Ni-Nb metallic glass (42.5 at.% Nb, balance Ni); DFT-r2SCAN (remark: a learned potential made the glass; this method failed its lab check); total thermal conductivity (600 K): 10.9 W/(m K)
W-Zr-B metallic glass (24 at.% Zr and 16 at.% B, balance W); DFT-r2SCAN (remark: a learned potential made the glass; this method failed its lab check); total thermal conductivity (100 K): 1.89 W/(m K); total thermal conductivity (150 K): 2.68 W/(m K); total thermal conductivity (200 K): 3.43 W/(m K); total thermal conductivity (250 K): 4.18 W/(m K); total thermal conductivity (400 K): 6.40 W/(m K); total thermal conductivity (500 K): 7.91 W/(m K)
Ni-La-P metallic glass (25 at.% La and 6 at.% P, balance Ni); DFT-r2SCAN (remark: a learned potential made the glass; this method failed its lab check); total thermal conductivity (600 K): 7.04 W/(m K)
amorphous Ni66Hf28Si6; DFT-r2SCAN (remark: a learned potential made the glass; this method failed its lab check); total thermal conductivity (600 K): 9.72 W/(m K)